Within r2SCAN, mullite-type Bi2Al4O9 is found to have a crystal density of 6.21 g/cm³, an energy relative to competing phases of -28 meV per atom and an energy of cohesion of 5.63 eV/atom. Measurements on Bi2Al4O9 (Pbam) find a density of 6.12 g/cm³.

Fe2(AsO4)(PO4) (P1) was studied in r²SCAN+U, where its volume per atom equals 17 A^3/atom.

Within r2SCAN, TbScO3 (R-3) is found to have a formation energy per atom of -3.8 eV/atom.

Within r²SCAN, of the electrons alone, PtPS (P2_1/c) is found to have an optical index n of 3.529 and a birefringence of 0.490.

Be2(BH4)F3 (P2_1) (orbitals: B Be F H) was studied in r²SCAN+rVV10, where its exfoliation energy per unit area equals 9.1 meV/Å^2, its proportion of boron s states at the top of the valence band of a free-standing single layer equals 0.0 %, its B p-orbital character of the VBM in the freestanding monolayer equals 52 %, its proportion of beryllium s states at the top of the valence band of a free-standing single layer equals 0.0 %, its Be p-orbital character of the VBM in the freestanding monolayer equals 0.0 % and its proportion of fluorine s states at the top of the valence band of a free-standing single layer equals 0.0 %.

ZnNiMnO4 (Imma) (start: r²SCAN) was studied in spin-polarised G0W0@r²SCAN, where its r²SCAN-based G₀W₀ offset of the lowest unoccupied d level above the conduction band edge equals 0.00 eV.

LuSI (Pmmn) was studied in vdW-DF-cx, where its magnetic moment per atom equals 0.0 μB per atom.

A two-dimensional structure of ZrS2 (2L, θ = 180°, S aligned over a deeper S atom) was studied in optB88-vdW, where its interlayer binding energy of the bilayer equals 0.360 J/m^2.

Within GW (G0W0@LDA), zinc-blende BP (F-43m) is found to have a calculated energy band gap of 2.1 eV. As measured, it has a band gap of 2.0 eV (adamantine, 300 K).

YBiO2Br2 (Pmma) was studied in PBEsol, where its formation energy per atom equals -2.1 eV/atom.

Cs2Pd3PtH2 (R-3m) was studied in r2SCAN, where its crystal density equals 8.66 g/cm³, its energy relative to competing phases equals 91 meV per atom and its energy of cohesion equals 3.17 eV/atom.

Within HSE06@PBE, C (Fd-3m) (+1% equibiaxial strain in (001)) is found to have a calculated min. direct gap of 6.652 eV. As measured, unstrained C (diamond, Fd-3m) has a smallest direct gap of 7.12 eV (natural diamond, onset of direct absorption, optical absorption).

Within r²SCAN+rVV10, MoB2O6 (Cm) is found to have a calculated energy band gap of 3.2 eV.

InBN2 (P-4m2) was studied in PW91+SOC, where its reciprocal of the direction-averaged inverse hole effective mass equals 0.306 m_0.

Within HSE06, SiGe7 (P-43m) ((111) biaxial strain, ε_∥ = +1.6%, ε_⊥ = 0) (remark: doubtful: the step to a band edge, which was taken from another method's bands, may not hold here) is found to have a calculated min. direct gap of 0.555 eV.

Li4FeSb2 (Cm) was studied in r2SCAN, where its formation energy per atom equals -0.5 eV/atom.

pyrite-type MnTe2 (Pa-3) was studied in r²SCAN+rVV10, where its crystal density equals 6.28 g/cm³, its energy relative to competing phases equals -16 meV per atom, its energy of cohesion equals 3.23 eV/atom and its electronic DOS g(E_F) equals 0.05 per eV per atom. Experiment gives it a density of 6.15 g/cm³ (from lattice constant).

Within PBEsol, InAlN2 (R3m) (+3% equibiaxial strain in (0001)) is found to have an ε_⊥ (normal to the (0001) plane) of -1.509 %.

Within AFQMC on cohesion (against r²SCAN), RbAgH2 (Immm) is found to have a ΔE_coh (AFQMC − DFT) of -0.04 eV/atom.

AlAs (+2.25% strain applied along the [111] axis) was studied in GFN1-xTB (tight binding), where its E_strained − E_unstrained equals 3.236 meV per atom and its uniaxial tensile stress (negative in compression) equals 2.161 GPa.

Within PBEsol, ZrTiO4 (I4_1/a) is found to have a static ε_r of 33. Measurements on ZrTiO4 (Pbcn) find a static permittivity of 42 (microwave range).

Within the Bethe-Salpeter equation (on r²SCAN's bands, from G0W0's gap), Na2TiO3 (C2/c) is found to have a calculated energy of the lowest optically active exciton (with E_g from G0W0) of 4.40 eV.

Within r2SCAN, Na4MnOF4 (R3m) is found to have a formation energy per atom of -2.7 eV/atom.

CsNaPbF6 (F-43m) was studied in r2SCAN, where its volume per atom equals 19 A^3/atom.

A sheet of PbSnO2Cl2 (Pc) (1 layer) was studied in rev-vdW-DF2, where its energy of cleavage equals 0.2 J/m^2.

Within PET-MAD-S 1.6 (machine-learned potential), GaAl3As4 (P-43m) is found to have a volume per atom of 23 A^3/atom.

double perovskite Ba2ScNbO6 (Fm-3m) was studied in r²SCAN, harmonic, where its r2SCAN frequency of the lowest optical mode at Γ (negative values denote imaginary frequencies) equals 109 cm⁻¹, its highest Γ-point phonon frequency without LO-TO splitting (r2SCAN) equals 794 cm⁻¹, its min. cell-doubling phonon freq. (r2SCAN, imaginary as negative) equals 89 cm⁻¹, its largest imaginary phonon frequency (r2SCAN, given as negative, 0 if none) equals 0 cm⁻¹, its highest frequency in the r²SCAN phonon dispersion equals 794 cm⁻¹ and its average phonon frequency ⟨ω⟩ calculated with r2SCAN equals 300 cm⁻¹.

Within r2SCAN, GaBAsSb (R3m) (+2.4% biaxial strain in the (0001) plane) is found to have an ε_⊥ (normal to the (0001) plane) of -0.738 %.

Within PBE, FeCoPtNi9 (P3m1) is found to have a volume per atom of 11 A^3/atom.

Within r2SCAN, TiVNi2Sb2 (I-42d) is found to have a formation energy per atom of -0.4 eV/atom.

Within r2SCAN, CaBiO2Br (Cmcm) is found to have a volume per atom of 20 A^3/atom.

Within PBE+D3(BJ), an In dopant on a Sn site in SnMoS4 (P-6m2) (25% In substitution) is found to have an a-axis lattice constant of 3.356 Å, a lattice parameter c of 11.96 Å, a mean distance between the dopant and its 6 nearest neighbours of 2.573 Å and an atomic volume change ΔΩ/Ω_0 of 0.035 %.